First-principles data

r²SCAN run on Th7Ru3 (P6_3mc) finished: volume-normalized absorption cross section of a small nanosphere in water (400–700 nm) = 13 μm²/μm³, volume-normalized absorption cross section of a small nanosphere in water (700–1350 nm) = 2.9 μm²/μm³
r²SCAN run on PdPtAl (Pnma) finished: volume-normalized absorption cross section of a small nanosphere in water (400–700 nm) = 18 μm²/μm³, volume-normalized absorption cross section of a small nanosphere in water (700–1350 nm) = 4.9 μm²/μm³
r²SCAN run on Ag4SF4 (C2/m) finished: volume-normalized absorption cross section of a small nanosphere in water (400–700 nm) = 27 μm²/μm³, volume-normalized absorption cross section of a small nanosphere in water (700–1350 nm) = 20 μm²/μm³
r²SCAN run on Ni5Rh4 (I4/mmm) finished: volume-normalized absorption cross section of a small nanosphere in water (400–700 nm) = 10 μm²/μm³, volume-normalized absorption cross section of a small nanosphere in water (700–1350 nm) = 2.6 μm²/μm³